Laboratory data

formula & method & volume of the conventional unit cell \\
\hline
Sc2Fe3Si5 (Sc2Fe3Si5 type, P4/mnc, 40 atoms per cell) & experiment & 551.5 Å³, or 13.79 Å³ per atom \\